Simulation summary

r2SCAN meta-GGA gives Zn2AsPO7 [Cm] (remark: has imaginary modes; without LO-TO splitting) a maximum zone-center phonon frequency (no LO-TO splitting) of 1132 cm-1. r²SCAN+rVV10 predicts that PbS (lead sulfide) [P63mc] (+2% (0001) biaxial strain) has an εzz (z normal to the (0001) plane) of -3.045 %. HSE06 hybrid DFT gives a vanadium-site vacancy in AlV3O9 (aluminum vanadium oxide) [C2/c] (8f site at (0.12, 0.1, 0.18)) (remark: further charges may be stable) a (2−/3−) triple acceptor level above the valence band of 3.84 eV and a (2−/3−) triple acceptor level below the conduction band of 0.05 eV. r²SCAN + SOC predicts that hole transport in HfSnO4 (hafnium tin oxide) [Cmmm] has a S at carrier concentration 1e+18 cm⁻³ and T = 300 K of 568 μV/K, a S at carrier concentration 1e+19 cm⁻³ and T = 300 K of 370 μV/K, a S at carrier concentration 1e+20 cm⁻³ and T = 300 K of 184 μV/K and a S at carrier concentration 1e+21 cm⁻³ and T = 300 K of 57 μV/K. r²SCAN+rVV10 gives ordered Sn1.5Ge1.5Cl8 [P1] (ε_[100] = +1.5%, uniaxial) a mean atomic volume of 26.2 Å^3/atom. HSE06 with r²SCAN's spin-orbit shift gives a vertical HfSe2/WSSe heterostructure of monolayers a calculated band gap of WSSe of 1.90 eV and a calculated band gap of HfSe2 of 1.13 eV. r²SCAN+D3(BJ) gives C2H8IN [C2/m] (under 1.5 GPa pressure) a mean atomic volume of 10.1 Å^3/atom. r2SCAN meta-GGA gives the (102) facet of Cu2InAlS4 (copper indium aluminum sulfide) [I-42m] (top layer S, then Cu2InAlS2, from the bulk band edges) an E_vac − E_CBM of 4.45 eV. r²SCAN+rVV10 predicts that Na4HfTe4 (sodium hafnium telluride) [I-42m] has a ΔE_hull of 111 meV/atom, a cohesive energy (E_coh) of 3.34 eV atom⁻¹, a ρ_calc of 3.82 g/cm3 and a ΔHf (incl. SOC) of -0.980 eV atom⁻¹. r²SCAN+rVV10 gives WMo3Te2Se6 [P3m1] a W-projected ⟨ωph⟩ of 161 cm-1, a Mo-projected ⟨ωph⟩ of 223 cm-1, a Te-projected ⟨ωph⟩ of 145 cm-1 and a Se-projected ⟨ωph⟩ of 189 cm-1. r2SCAN meta-GGA predicts that a Hf3Sb electrode on a-ZrO2 (remark: a learned potential made the glass; this method failed a lab check: effective work function on HfO₂) has an eWF of 3.698 eV. r²SCAN+rVV10 gives Tl2TmYSe4 (thallium thulium yttrium selenide) [P2/m] an electron effective mass at 2° from the normal to the ab plane of 0.81 m_0, an electron effective mass along a direction 2° from [100] of 0.96 m_0 and an electron effective mass along b of 1.1 m_0.